DFT results

| Crystal | Symmetry | Theory | Remark | Result |
|---|---|---|---|---|
| tetragonal Sr₄SbTe₂Cl | I4/mmm, tetragonal | mBEEF | - | volume of the conventional unit cell (16 atoms) 595.4 Å³; volume per atom 37.21 Å³ |
| tetragonal lithium aluminum sulfide (LiAlS₂) | I-42d, tetragonal | PET-OMat-S+D3(BJ) (machine-learned potential) | - | unit cell volume (Z = 4) 306.3 Å³ |
| LaLuSc2O6 | R32 | PBEsol | - | unit cell volume (hexagonal axes) 376.4 Å³; number of formula units Z 3; volume per atom 12.55 Å³ |
| monoclinic zirconium molybdenum germanide (Zr₂Mo₃Ge₄) | P2₁/c, monoclinic | r²SCAN | - | volume of the unit cell (Z = 2) 299.0 Å³ |
| orthorhombic Bi₂S₃ | - | PET-OMat-S+D3(BJ) (machine-learned potential) | - | volume of the unit cell 483.2 Å³; number of atoms in the cell 20 |
| trigonal sodium lithium cobalt hydride (Na₂LiCoH₆) | P-3m1, trigonal | r²SCANh | - | unit cell volume 102.8 Å³; number of formula units Z 1 |
| monoclinic tungsten fluoride (WF₃) | C2/m, monoclinic | r²SCAN+rVV10 | - | volume of the unit cell (16 atoms) 185.2 Å³ |
| Ti5Ga | P-6m2 | PBE | - | unit cell volume 101.4 Å³; number of formula units Z 1 |
| (H3O)KBeF4 | P3 | r²SCAN+rVV10 | - | volume of the conventional unit cell 110.7 Å³; number of atoms in the cell 10 |
| Ba4Rh2AgAuN2 | I4/mmm | PBEsol | - | volume of the conventional unit cell 481.7 Å³; number of atoms in the cell 20 |
| Ca2RuIrO6 | C2/m | optB88-vdW | doubtful | unit cell volume (Z = 2) 228.9 Å³ |
| Cu5Pd3Sn3 | Cm | r²SCAN | - | volume of the unit cell (22 atoms) 331.3 Å³ |
| monoclinic indium gallium aluminum phosphide (InGa₃AlP₅) | Cm, monoclinic | r²SCAN | - | unit-cell volume 426.5 Å³; number of formula units Z 2 |
| cubic CsPbCl₃ | Pm-3m, cubic | HSE06+D3 | - | unit-cell volume (5 atoms) 178.2 Å³ |
| tetragonal CaTiO₃ | - | rev-vdW-DF2 | - | cell volume V (20 atoms) 224.4 Å³ |
| TiTa4 | R-3m | LDA | - | unit-cell volume (hexagonal axes, 15 atoms) 255.2 Å³ |